Computed values

Cu4Ag5 (I4/mmm, no. 139) / SG4 / average volume per atom 14 A^3/atom
Al2Ga2InAs5 (R3m, no. 160) / GGA-PBEsol / average volume per atom 24 A^3/atom
AlRh2B2 (I4/mmm, no. 139) / DFT-LDA / average volume per atom 11 A^3/atom
Zn5CdGeO8 (Immm) / GGA-PBEsol / average volume per atom 11 A^3/atom